Compound, Space group, Functional, Result
KFeZrSe3, P21/m, r²SCAN+rVV10, distance to the next valence band of its spin 0.00 eV
TlFeNpO6, P-31c, r²SCAN, distance to the next valence band of its spin 0.00 eV
monoclinic MnNb₃O₆, "C2/m, no. 12", r²SCAN+U, distance to the next valence band of its spin 0.06 eV
orthorhombic BaSrMnSe₃, "Cmcm, no. 63", r²SCAN+rVV10, distance to the next valence band of its spin 0.00 eV
FePdBr4, I-4, r²SCAN+U+rVV10, distance to the next valence band of its spin 0.00 eV
monoclinic CsRb₂UCl₆, "P2₁/c, no. 14", r²SCAN+U, distance to the next valence band of its spin 0.00 eV
monoclinic Ag(O₂)F₂, "C2/m, no. 12", r²SCAN+rVV10, distance to the next valence band of its spin 0.18 eV
triclinic Tl₂HgPaBr₆, "P1, no. 1", r²SCAN+rVV10, distance to the next valence band of its spin 1.52 eV; distance to the valence top of the other spin 1.55 eV
orthorhombic Sr₂YFeO₅, "Cmc2₁, no. 36", r²SCAN+U, distance to the next valence band of its spin 0.05 eV
trigonal BiCuNpO₆, "P-31c, no. 163", r²SCAN, distance to the next valence band of its spin 0.07 eV
monoclinic Ca₂FeSbO₆, "P2₁/m, no. 11", r²SCAN+U, distance to the next valence band of its spin 0.00 eV
tetragonal Fr₂BaAm₂O₇, "I4/mmm, no. 139", r²SCAN, distance to the next valence band of its spin 0.00 eV